{"compound": "Sm2Ti2O5S2", "space_group": "I4/mmm", "method": "AM05", "unit cell volume (22 atoms) [Å³]": 330.7}
{"compound": "VO2 (vanadium dioxide)", "space_group": "Pca21", "method": "r2SCAN+U", "unit cell volume [Å³]": 117.4, "number of formula units Z": 4}